When a (001) slab of orthorhombic Sc3O4 (space group Cmcm) is calculated with DFT (r2SCAN), the γ_surf is 1.38 J m⁻².

We ran r2SCAN with spin–orbit coupling on rhombohedral Rb2CeTe3O12 (space group R-3m) and found that its r²SCAN bandgap including SOC is 2.11 eV.

When monoclinic AgAs2 (space group P21/c) is calculated with DFT (r2SCAN), the K0 is 56 GPa.

When Ba migration by the vacancy mechanism in Ba2Sn (space group Fm-3m) (charge: 2, path: the easiest) is calculated with HSE06 on a learned potential's paths, the migration energy is 0.51 eV.

We ran SG4 on cubic KVN2 (space group Fd-3m) and found that its atomic volume is 17.3 Å³ per atom.

We ran r2SCAN+rVV10 with HSE06 band edges on fluorine at the tellurium position in hexagonal ZnTe (space group P63mc) (growth environment in which the defect forms most readily, lattice site 2b (1/3, 2/3, 0.84)) and found that its formation energy at the VBM for charge state +1 is 0.80 eV and its formation energy at the VBM for charge state -1 is 3.23 eV.

We ran DFT (r2SCAN) on a (111) slab of cubic TmNi4Cd (space group F-43m) (a half-occupied layer of Cd termination above 3 Ni) and found that its work function φ is 4.24 eV.

When rhombohedral Na4Y3BiS8 (space group R-3m) is calculated with DFT (r2SCAN), the conduction-band density-of-states effective mass is 1.2 m_0, the effective density of states in the conduction band at room temperature is 3.3e+19 per cm³, the spacing of the two lowest CBs is 0.00 eV, the effective mass of holes is 1.3 m_0, the density-of-states mass md* for holes is 5.7 m_0 and the valence band effective density of states Nv at room temperature is 3.4e+20 per cm³.